{"compound": "tetragonal MgScTi4Co6", "space_group": "I4/mmm, tetragonal", "method": "PBEsol", "remark": "another spin order may be lower", "total magnetic moment [μB/formula unit]": 2.37}
{"compound": "rhombohedral KSmSe2", "space_group": "R-3m, rhombohedral", "method": "r2SCAN+rVV10", "remark": "4f moments left out", "total magnetic moment [μB/formula unit]": 0.00}
{"compound": "orthorhombic MgTeO3 (magnesium tellurite)", "space_group": "Cmc2_1, orthorhombic", "method": "r2SCAN+rVV10", "total magnetic moment [μB/formula unit]": 0.00}
{"compound": "ScFeO3", "space_group": "Amm2", "method": "PBEsol", "remark": "not the ground state", "total magnetic moment [μB/formula unit]": 4.24}
{"compound": "Ba3YInSb4", "space_group": "C2", "method": "r²SCAN", "total magnetic moment [μB/formula unit]": 0.00}
{"compound": "body-centered cubic sulfur hexafluoride", "method": "rev-vdW-DF2", "total magnetic moment [μB/formula unit]": 0.00}
{"compound": "orthorhombic TiOBr (titanium oxybromide)", "space_group": "Pmmn, orthorhombic", "method": "optB88-vdW", "total magnetic moment [μB/formula unit]": 0.00}
{"compound": "Cs2NbVBr6", "space_group": "P-3m1", "method": "r2SCAN+U", "total magnetic moment [μB/formula unit]": 6.0}
{"compound": "orthorhombic K2P3", "space_group": "Fmmm, orthorhombic", "method": "r2SCAN+rVV10", "total magnetic moment [μB/formula unit]": 0.00}
{"compound": "tetragonal Ti3MnFe2", "space_group": "P4/mmm, tetragonal", "method": "SCAN", "total magnetic moment [μB/formula unit]": 0.59}
{"compound": "rhombohedral Nd2Co13Ru4", "space_group": "R3m, rhombohedral", "method": "r²SCAN", "remark": "4f moments left out", "total magnetic moment [μB/formula unit]": 26.34}
{"compound": "CaLaSn2SiP3S12", "space_group": "P1", "method": "SCAN", "total magnetic moment [μB/formula unit]": 0.00}
{"compound": "monoclinic Ti35N36", "space_group": "P2/m, monoclinic", "method": "r²SCAN", "total magnetic moment [μB/formula unit]": 0.00}
{"compound": "tetragonal PbFe2F8", "space_group": "I-42m, tetragonal", "method": "r2SCAN+U", "total magnetic moment [μB/formula unit]": 0.00}
{"compound": "orthorhombic MgReS4", "space_group": "Cmmm, orthorhombic", "method": "r²SCAN", "remark": "another spin order may be lower", "total magnetic moment [μB/formula unit]": 0.91}
{"compound": "orthorhombic LuCrB4", "space_group": "Pbam, orthorhombic", "method": "r2SCAN+rVV10", "total magnetic moment [μB/formula unit]": 0.00}
{"compound": "orthorhombic perovskite strontium hafnate", "space_group": "Pnma, orthorhombic", "method": "HSE06", "total magnetic moment [μB/formula unit]": 0.00}
{"compound": "orthorhombic GaAlN2", "space_group": "Pmn2_1, orthorhombic", "method": "r2SCAN+rVV10", "total magnetic moment [μB/formula unit]": 0.00}
{"compound": "tetragonal MnZnO2", "space_group": "P-4m2, tetragonal", "method": "r2SCAN+rVV10", "remark": "other calculations of this phase find no net moment", "total magnetic moment [μB/formula unit]": 5.00}
{"compound": "ReRu3", "space_group": "P63/mmc", "method": "r²SCAN", "total magnetic moment [μB/formula unit]": 0.00}
{"compound": "rhombohedral Sc3FeSe6", "space_group": "R-3, rhombohedral", "method": "HLE17", "remark": "another spin order may be lower", "total magnetic moment [μB/formula unit]": 5.02}
{"compound": "cubic Mn3Pt", "space_group": "Pm-3m, cubic", "method": "WC", "remark": "not the ground state", "total magnetic moment [μB/formula unit]": 1.71}
{"compound": "hexagonal HfFeGe", "space_group": "P6_3/mmc, hexagonal", "method": "WC", "total magnetic moment [μB/formula unit]": 0.47}
{"compound": "monoclinic FeOsO4", "space_group": "P2/c, monoclinic", "method": "r2SCAN+U", "total magnetic moment [μB/formula unit]": 2.00}